First-principles data

Ge5As2Te8 (space group P-3m1) by HSE06 + SOC → undoped Seebeck coefficient (300 K) 178 μV/K
La2AgS4 (space group No. 14), calculated at 300 K by r2SCAN → median free path (heat carriers) 4.0 nm, median speed (heat carriers) 1.3 km/s, median lifetime (heat carriers) 3.5 ps
BaIrTeO6 (space group P312) by r2SCAN and HSE06 → elastic constant (C11) 202 GPa, elastic constant (C12) 114 GPa, elastic constant (C13) 56.1 GPa, elastic constant (C33) 113 GPa, elastic constant (C44) 33.8 GPa, elastic constant (C15) -15.1 GPa
GaAlSe3, neutral Al-on-Ga antisite defect in a sheet, supercell of 60 atoms by PBEsol → electron affinity 4.12 eV
HgCdS2 (space group No. 33) by an estimate of the branch point (r2SCAN+rVV10) → height of the branch point above the valence-band top 1.05 eV
InSe2 (space group No. 164) by PBEsol → calculated band gap 0.00 eV
Ag14Sn2Te9 (space group No. 2) by r2SCAN + SOC → valence spin splitting 0.00 meV, valence spin splitting coefficient α 0.00 eV Å, conduction spin splitting 0.00 meV, conduction spin splitting coefficient α 0.00 eV Å
Ta3MnFe2 (space group Cmmm) by r2SCAN → magnetisation 0.26 T, spin polarisation at Fermi level 61 %
Ra5Bi2O2 (space group No. 123) by r2SCAN+rVV10 → magnetic moment 0.00 μB/atom
Hf2TiS6 (space group No. 12), holes by r2SCAN + SOC (remark: The undoped crystal's own electrons and holes change the coefficient by 10 μV/K or more up to 10¹⁸ per cm³ at 600 K and up to 10¹⁹ at 900 K, and the second set's often at heavier doping and lower temperature too. Those values hang on the gap, and on giving electrons and holes the same relaxation time. r2SCAN usually makes a gap too narrow. HSE06 gives these bands a gap of 1.28 eV) → Seebeck coefficient at 900 K (doping 1e+18 per cm³) 156 μV/K, Seebeck coefficient at 900 K (doping 1e+19 per cm³) 374 μV/K, Seebeck coefficient at 900 K (doping 1e+20 per cm³) 312 μV/K, Seebeck coefficient at 900 K (doping 1e+21 per cm³) 134 μV/K
Cu3Nb2O8 (space group No. 2), Be-for-Cu substitution (site 1 of 2), 1 in every 6 substituted by r2SCAN (remark: not the ground state) → net spin moment of the cell 5 μB, largest spin moment on one atom 0.677 μB
Y2In2SeS5 (space group No. 8) by rVV10 → volume 26.5 Å³/atom
YFeCuGe2 (space group I-4m2) by r2SCAN → density 6.99 g/cm³
Ta2CoRu5 (space group No. 139) by PBEsol → density of states within about 0.4 eV of the Fermi level 1.089 states/eV per atom
ScNi4Pb (space group No. 65), lattice fixed to that of ScNi4Ga by r2SCAN → lowest optical phonon at the zone centre (negative if imaginary) -70.80 cm⁻¹
Mg2CrSO8 (space group No. 38) by evGW0@r2SCAN → calculated band gap 5.87 eV